With r²SCAN0, we obtain for Lu5CdSc5SiO18 (space group P1) a unit cell volume of 372.6 Å³ and a number of atoms in the cell of 30.
Calculations on Ca₂GePd₂ (space group Fdd2, No. 43) with r²SCAN yield a cell volume V (Z = 8) of 854.8 Å³.
With r²SCAN, we obtain for Ca3La3Si4 (space group Amm2) a cell volume of 547.4 Å³ and a number of atoms in the cell of 20.
Calculations on AgIn₂ (space group P6₃/mmc, No. 194) with PBEsol yield a volume of the unit cell (6 atoms) of 131.0 Å³ and a volume per atom of 21.83 Å³.